S1 Te1 W1 [P3m1] by rVV10 => unit cell volume 133.6 Å³, number of formula units Z 2
Nb2PtAl3 [Cmmm] by r2SCAN+SOC => unit cell volume (12 atoms) 190.5 Å³, volume per atom 15.88 Å³
Hf4 Ru3 Zn1 [Pmmm] by r2SCAN meta-GGA => volume of the conventional unit cell (8 atoms) 136.8 Å³
Al1 F6 Sc1 [Fm-3m] by PBE0 => cell volume V 445.1 Å³, number of atoms in the cell 32
Si3C [Pmn21] by DFT (PBEsol) => volume of the unit cell 117.5 Å³, number of atoms in the cell 8
half-Heusler YbPdSb by r2SCAN meta-GGA => unit-cell volume 283.6 Å³, number of atoms in the cell 12, volume per atom 23.63 Å³
Ag1 Eu1 Pd2 Pt2 [Imm2] by HSE06 hybrid DFT => unit cell volume (Z = 2) 220.0 Å³
La1 Lu5 Ni2 Ru4 [I4/mmm] by HSE06 hybrid DFT => unit cell volume (Z = 2) 453.2 Å³
MoSi7Se8S7Cl [P1] by r2SCAN+rVV10 => cell volume (24 atoms) 601.2 Å³
Li3 Se4 Ta1 [P-43m] by PET-OMat-S (machine-learned potential) => unit cell volume 250.8 Å³, number of formula units Z 1, volume per atom 31.35 Å³
Al4 Ga2 Pd1 Y1 [P4/mmm] by DFT (PBEsol) => volume of the unit cell 144.4 Å³, number of formula units Z 1, volume per atom 18.06 Å³
As1 Ga2 Sb1 [P4/nmm] by DFT (PBEsol) => conventional cell volume 168.0 Å³, number of atoms in the cell 8